When ordered MgBeS1.5Te0.5 [#47] is calculated with r2SCAN, the V/N is 17 Å3/atom.
We ran SG4 on GaSiZr6 [#200] and found that its V/N is 20 Å3/atom.